{"compound": "Fe2 Ni1 O8 P2", "space_group": "P21/c, No. 14", "method": "r2SCAN+U", "elastic constant C46 [GPa]": -14.4}
{"compound": "As1 La2 O2 P1 Pd2", "space_group": "P4mm, No. 99", "method": "r²SCAN", "elastic constant C11 [GPa]": 180, "elastic constant C12 [GPa]": 57.9, "elastic constant C13 [GPa]": 70.6, "elastic constant C33 [GPa]": 107, "elastic constant C44 [GPa]": 38.2, "elastic constant C66 [GPa]": 51.1}
{"compound": "C6H6NBr", "space_group": "P21/m, No. 11", "method": "r2SCAN+rVV10", "elastic constant C44 [GPa]": 2.3, "elastic constant C55 [GPa]": 4.9, "elastic constant C66 [GPa]": 1.5, "elastic constant C15 [GPa]": 1.3, "elastic constant C25 [GPa]": -2.4, "elastic constant C35 [GPa]": 4.4}
{"compound": "CaMg2Au", "space_group": "Cmcm", "method": "r²SCAN", "elastic constant C44 [GPa]": 19.2, "elastic constant C55 [GPa]": 40.0, "elastic constant C66 [GPa]": 28.5}
{"compound": "Se1 Sn3 Te2", "space_group": "Immm, No. 71", "method": "r2SCAN+rVV10", "elastic constant C44 [GPa]": 16.4, "elastic constant C55 [GPa]": 66.2, "elastic constant C66 [GPa]": 18.4}
{"compound": "Rh2 Si1 V1", "space_group": "Cmcm, No. 63", "method": "r²SCAN", "elastic constant C11 [GPa]": 354, "elastic constant C12 [GPa]": 131, "elastic constant C13 [GPa]": 134, "elastic constant C22 [GPa]": 349, "elastic constant C23 [GPa]": 199, "elastic constant C33 [GPa]": 395}
{"compound": "Ti4SbN2S", "space_group": "P-6m2", "method": "r²SCAN", "elastic constant C11 [GPa]": 274, "elastic constant C12 [GPa]": 137, "elastic constant C13 [GPa]": 109, "elastic constant C33 [GPa]": 291, "elastic constant C44 [GPa]": 115}
{"compound": "Ba1 Ru3 Sn6", "space_group": "Cmcm, No. 63", "method": "r²SCAN", "elastic constant C11 [GPa]": 128, "elastic constant C12 [GPa]": 40.8, "elastic constant C13 [GPa]": 51.5, "elastic constant C22 [GPa]": 134, "elastic constant C23 [GPa]": 23.5, "elastic constant C33 [GPa]": 166}
{"compound": "As2 Ba2 Pt1", "space_group": "C2/m, No. 12", "method": "r2SCAN+rVV10", "elastic constant C46 [GPa]": 2.2}
{"compound": "As1 S3 Te1", "space_group": "P21/c, No. 14", "method": "r2SCAN+rVV10", "elastic constant C11 [GPa]": 79.4, "elastic constant C12 [GPa]": 12.0, "elastic constant C13 [GPa]": 8.2, "elastic constant C22 [GPa]": 24.8, "elastic constant C23 [GPa]": 4.1, "elastic constant C33 [GPa]": 34.3}
{"compound": "Al3 Pt5", "space_group": "Pbam, No. 55", "method": "r²SCAN", "elastic constant C44 [GPa]": 75.7, "elastic constant C55 [GPa]": 99.2, "elastic constant C66 [GPa]": 44.4}
{"compound": "Al9 Ir2 La1", "space_group": "I41/amd, No. 141", "method": "r²SCAN", "elastic constant C11 [GPa]": 224, "elastic constant C12 [GPa]": 76.2, "elastic constant C13 [GPa]": 82.7, "elastic constant C33 [GPa]": 176, "elastic constant C44 [GPa]": 53.8, "elastic constant C66 [GPa]": 78.4}